{"formula": "Fe5Co2Pt2Ni", "sg": "P2/m", "xc": "revPBE", "volume of the unit cell (Z = 1) [Å³]": 129.1}
{"formula": "Zr2TiRh", "sg": "P4/mmm", "xc": "MACE-MPA-0 (machine-learned potential)", "conventional cell volume (4 atoms) [Å³]": 75.74}
{"formula": "NdBi2O4Cl", "sg": "P4/mmm", "xc": "DFT (r2SCAN)", "unit cell volume (8 atoms) [Å³]": 140.1}
{"formula": "antifluorite sodium telluride", "xc": "DFT (PBEsol)", "cell volume V [Å³]": 381.4, "number of formula units Z": 4, "volume per atom [Å³]": 31.78}
{"formula": "KInSe", "sg": "Cmcm", "xc": "HISS", "unit cell volume (Z = 4) [Å³]": 375.8}
{"formula": "Zr2SiGeO8", "sg": "Pmmm", "xc": "DFT (PBEsol)", "unit-cell volume [Å³]": 130.6, "number of formula units Z": 1}
{"formula": "sodium indate (NaInO2)", "sg": "R-3m", "xc": "LAK", "unit cell volume (hexagonal axes, 12 atoms) [Å³]": 150.5}
{"formula": "C5Ge2Sn9", "sg": "R3m", "xc": "DFT (PBEsol)", "unit cell volume (hexagonal axes, 48 atoms) [Å³]": 930.8}
{"formula": "NbSn", "sg": "I4/mmm", "xc": "DFT (PBEsol)", "unit cell volume (8 atoms) [Å³]": 175.4}
{"formula": "Mn2I3Br", "sg": "P3m1", "xc": "r2SCAN+U+rVV10", "cell volume V [Å³]": 193.1, "number of formula units Z": 1}
{"formula": "F6FeTl3", "sg": "Fm-3m", "xc": "r2SCAN+U", "unit cell volume [Å³]": 742.0, "number of atoms in the cell": 40, "volume per atom [Å³]": 18.55}
{"formula": "211 MAX phase AlCTa2", "xc": "r2SCAN+SOC", "unit-cell volume [Å³]": 113.9, "number of formula units Z": 2, "volume per atom [Å³]": 14.23}
{"formula": "Al4As5In4P3", "sg": "Cm", "xc": "DFT (r2SCAN)", "volume of the conventional unit cell [Å³]": 783.4, "number of formula units Z": 2}
{"formula": "HfNaNbO6Sr", "sg": "F-43m", "xc": "hybrid DFT (HSE06)", "conventional cell volume [Å³]": 520.4, "number of formula units Z": 4}
{"formula": "As2Mn3O2Sr2", "sg": "I4/mmm", "xc": "DFT (r2SCAN)", "remark": "doubtful", "unit cell volume (18 atoms) [Å³]": 324.4, "volume per atom [Å³]": 18.02}
{"formula": "NiRh2Zr", "sg": "P4/mmm", "xc": "DFT (r2SCAN)", "unit-cell volume [Å³]": 57.80, "number of atoms in the cell": 4}
{"formula": "SSeZn2", "sg": "P3m1", "xc": "PET-OMat-S (machine-learned potential)", "unit-cell volume [Å³]": 87.60, "number of formula units Z": 1}
{"formula": "HfO5W", "sg": "Pm", "xc": "PET-OMat-S (machine-learned potential)", "unit cell volume [Å³]": 99.93, "number of atoms in the cell": 7}
{"formula": "HfO8TiZr2", "sg": "I-42m", "xc": "DFT (PBEsol)", "cell volume [Å³]": 260.7, "number of formula units Z": 2, "volume per atom [Å³]": 10.86}
{"formula": "CaNd2Pt2", "sg": "R-3", "xc": "DFT (r2SCAN)", "unit cell volume (hexagonal axes, 45 atoms) [Å³]": 1168}
{"formula": "TiAuTl2", "sg": "P4/mmm", "xc": "DFT (PBEsol)", "volume of the unit cell [Å³]": 79.43, "number of atoms in the cell": 4}
{"formula": "Br6Cs2NbV", "sg": "P-3m1", "xc": "r2SCAN+U+rVV10", "volume of the conventional unit cell [Å³]": 312.7, "number of formula units Z": 1, "volume per atom [Å³]": 31.27}
{"formula": "BeHgTe5Zn3", "sg": "P1", "xc": "DFT (r2SCAN)", "unit cell volume [Å³]": 284.3, "number of atoms in the cell": 10, "volume per atom [Å³]": 28.43}
{"formula": "Li2Pt3Si", "sg": "R-3m", "xc": "DFT (r2SCAN)", "unit cell volume (hexagonal axes) [Å³]": 278.3, "number of atoms in the cell": 18}
{"formula": "copper (Cu)", "xc": "DFT (PBE)", "volume of the unit cell (4 atoms) [Å³]": 47.40, "volume per atom [Å³]": 11.85}
{"formula": "MoTa", "sg": "I41/amd", "xc": "DFT (r2SCAN)", "volume of the conventional unit cell [Å³]": 267.5, "number of formula units Z": 8}
{"formula": "CsMg2P2Rb", "sg": "P4mm", "xc": "PET-OMat-S (machine-learned potential)", "unit cell volume (6 atoms) [Å³]": 173.1}
{"formula": "CuGaO4Sn2", "sg": "C2/m", "xc": "DFT (PBEsol)", "unit cell volume (16 atoms) [Å³]": 221.0}
{"formula": "Ba2N4Sc", "sg": "I4/mmm", "xc": "SevenNet-l3i5 (machine-learned potential)", "unit cell volume [Å³]": 269.1, "number of atoms in the cell": 14}
{"formula": "delafossite copper scandium oxide", "sg": "R-3m", "xc": "DFT (r2SCAN)", "unit-cell volume (hexagonal axes) [Å³]": 152.5, "number of atoms in the cell": 12}
{"formula": "Ag2Al3Mo2Ni", "sg": "P4mm", "xc": "BEEF-vdW", "cell volume V (Z = 1) [Å³]": 124.2, "volume per atom [Å³]": 15.52}
{"formula": "MgO2Zn", "sg": "Pmc21", "xc": "DFT (r2SCAN)", "volume of the unit cell [Å³]": 94.48, "number of formula units Z": 2}